Calculated properties

We ran LDA on a freestanding sheet of trigonal zirconium disulphide (ZrS2) [P-3m1] (1 layer) and found that its cleaving energy is 0.2 J/m2.